Calculated properties

Ag3AsS4 (silver thioarsenate) (No. 31) by r2SCANh => unit cell volume 361.9 Å³, number of formula units Z 2, volume per atom 22.62 Å³
Hf2Mo (No. 139) by PBEsol => unit cell volume 114.7 Å³, number of atoms in the cell 6, volume per atom 19.12 Å³
ordered Sc0.5Al0.5N (No. 115) by PBE => volume of the conventional unit cell 50.36 Å³, number of atoms in the cell 4
Sr2TiFeO6 (Fm-3m) by SevenNet-l3i5 (machine-learned potential) => unit cell volume (Z = 4) 490.4 Å³, volume per atom 12.26 Å³
ordered NaAl0.5Ga0.5S2 (No. 121) by PBEsol => unit cell volume (16 atoms) 312.2 Å³
α-zirconium (No. 194) by PBEsol => volume of the unit cell (2 atoms) 44.75 Å³, volume per atom 22.38 Å³
TiBr2 (titanium dibromide) (No. 164) by PBE+D3(BJ) => unit-cell volume (3 atoms) 67.70 Å³
ordered Sn0.5Ge0.5Te (No. 123) by PET-OMAD-S (machine-learned potential) => unit cell volume (4 atoms) 113.4 Å³
ordered KSe0.75S0.25 (No. 156) by MACE-MPA-0 (machine-learned potential) => unit cell volume (8 atoms) 279.0 Å³
LaHf15N8 (No. 44) by r2SCAN => volume of the conventional unit cell (48 atoms) 761.3 Å³, volume per atom 15.86 Å³
NaBO2 (Cc) by MACE-MPA-0 (machine-learned potential) => cell volume 213.3 Å³, number of formula units Z 4
Ca3Sn (No. 176) by r2SCAN => volume of the conventional unit cell (8 atoms) 253.3 Å³